With DFT-LDA, we obtain for Sn (space group Pm-3m) a unit cell volume (1 atom) of 26.98 Å³.
Calculations on Ni(BrO4)2·6H2O (space group P-3) with r2SCAN+rVV10 yield a unit cell volume (Z = 1) of 259.5 Å³ and a volume per atom of 8.950 Å³.
With DFT (PBE), we obtain for Y2RhPt5 intermetallic (space group I4122) a unit cell volume (Z = 4) of 555.2 Å³ and a volume per atom of 17.35 Å³.
Calculations on Li4Ga2AlInO8 (space group C2) with SevenNet-l3i5 (machine-learned potential) yield a unit cell volume (32 atoms) of 385.5 Å³.
With r2SCAN meta-GGA, we obtain for CaYO(BO3) (space group Pnma) a unit cell volume of 359.0 Å³ and a number of formula units Z of 4.
With HSE06 hybrid DFT, we obtain for Mg2Sc2Au2AgZn (space group P-4m2) a unit cell volume of 147.8 Å³ and a number of atoms in the cell of 8.
With r2SCAN+rVV10, we obtain for rubidium lead uranium telluride (Rb2PbUTe4) (space group P2/m) a unit cell volume of 310.4 Å³, a number of formula units Z of 1 and a volume per atom of 38.80 Å³.
With HSE06 hybrid DFT, we obtain for Hf3TiCN3 (space group P4/mmm) a unit cell volume (Z = 1) of 90.27 Å³.
With rev-vdW-DF2, we obtain for SiGeC3 (space group Cm) a unit cell volume of 211.4 Å³ and a number of formula units Z of 4.
With DFT (PBEsol), we obtain for fcc La (space group Fm-3m) a unit cell volume (4 atoms) of 134.8 Å³.
Calculations on Sn3Si2Ge (space group Imm2) with PBE0-1/3 yield a unit cell volume (12 atoms) of 325.2 Å³.
Calculations on monoclinic K2AgF4 with r2SCAN meta-GGA yield a unit cell volume of 242.5 Å³ and a number of atoms in the cell of 14.
Calculations on Mo5Cu intermetallic (space group C2/m) with SevenNet-0 (machine-learned potential) yield a unit cell volume (Z = 2) of 185.3 Å³.
Calculations on Ga4AsP2Bi (space group P-42m) with PET-OMat-S+D3(BJ) (machine-learned potential) yield a unit cell volume (Z = 1) of 188.6 Å³ and a volume per atom of 23.58 Å³.
Calculations on Ba3SrCa4 (space group Pmn21) with r2SCAN meta-GGA yield a unit cell volume of 842.6 Å³ and a number of formula units Z of 2.
With PET-OMAD-S+D3(BJ) (machine-learned potential), we obtain for Cd2SeTe (space group P3m1) a unit cell volume of 120.2 Å³, a number of formula units Z of 1 and a volume per atom of 30.04 Å³.